Simulation summary

hexagonal Ca3Zn (P-6m2) | DFT (r2SCAN) | unit cell volume: 144.3 Å³ | number of atoms in the cell: 4
orthorhombic Ge2Rh5Si (Pbam) | DFT (PBEsol) | unit cell volume: 216.6 Å³ | number of atoms in the cell: 16 | volume per atom: 13.54 Å³
cubic Br6Cs2InY (Fm-3m) | DFT (PBEsol) | conventional cell volume: 1596 Å³ | number of formula units Z: 4
orthorhombic Ga2InP2Sb (Imm2) | PET-OMAD-S (machine-learned potential) | unit cell volume: 290.0 Å³ | number of atoms in the cell: 12